BeAl2SiN4 (I-42m) | r²SCAN | ratio of bulk modulus to shear modulus: 1.47 | longitudinal speed of sound: 11.3 km s⁻¹ | transverse wave speed cT: 6.78 km s⁻¹ | vm: 7.50 km s⁻¹ | Debye temperature TD: 1058 K | κph,min: 3.1 W m⁻¹ K⁻¹
ZnRhCa₂ (Amm2, orthorhombic) | r²SCAN (remark: metallic, and in good metals electrons carry most of the heat) | ratio of bulk modulus to shear modulus: 1.88 | longitudinal speed of sound: 4.16 km s⁻¹ | transverse wave speed cT: 2.32 km s⁻¹ | vm: 2.59 km s⁻¹ | Debye temperature TD: 267 K | κph,min: 0.59 W m⁻¹ K⁻¹
Al₄CaBaO₈ (Imm2, orthorhombic) | r²SCAN | ratio of bulk modulus to shear modulus: 1.73 | longitudinal speed of sound: 6.73 km s⁻¹ | transverse wave speed cT: 3.84 km s⁻¹ | vm: 4.27 km s⁻¹ | Debye temperature TD: 539 K | κph,min: 1.4 W m⁻¹ K⁻¹
Bi₃InZr₅ (P6₃/mcm, hexagonal) | r²SCAN (remark: metallic, and in good metals electrons carry most of the heat) | ratio of bulk modulus to shear modulus: 1.85 | longitudinal speed of sound: 4.32 km s⁻¹ | transverse wave speed cT: 2.42 km s⁻¹ | vm: 2.69 km s⁻¹ | Debye temperature TD: 282 K | κph,min: 0.63 W m⁻¹ K⁻¹
Ru₂SbAs₃ (Pm, monoclinic) | r²SCAN | ratio of bulk modulus to shear modulus: 1.41 | longitudinal speed of sound: 5.90 km s⁻¹ | transverse wave speed cT: 3.56 km s⁻¹ | vm: 3.94 km s⁻¹ | Debye temperature TD: 447 K | κph,min: 1.1 W m⁻¹ K⁻¹
CrV2S4 (C2/m) | r²SCAN | ratio of bulk modulus to shear modulus: 1.35 | longitudinal speed of sound: 6.38 km s⁻¹ | transverse wave speed cT: 3.89 km s⁻¹ | vm: 4.30 km s⁻¹ | Debye temperature TD: 504 K | κph,min: 1.2 W m⁻¹ K⁻¹
Al₁₅Mg₂La₂ (R3̄m, rhombohedral) | r²SCAN (remark: metallic, and in good metals electrons carry most of the heat) | ratio of bulk modulus to shear modulus: 2.18 | longitudinal speed of sound: 6.01 km s⁻¹ | transverse wave speed cT: 3.20 km s⁻¹ | vm: 3.58 km s⁻¹ | Debye temperature TD: 400 K | κph,min: 0.97 W m⁻¹ K⁻¹
Sn₄InTe₅ (Immm, orthorhombic) | r2SCAN+rVV10 (remark: metallic, and in good metals electrons carry most of the heat) | ratio of bulk modulus to shear modulus: 1.94 | longitudinal speed of sound: 3.46 km s⁻¹ | transverse wave speed cT: 1.91 km s⁻¹ | vm: 2.13 km s⁻¹ | Debye temperature TD: 201 K | κph,min: 0.41 W m⁻¹ K⁻¹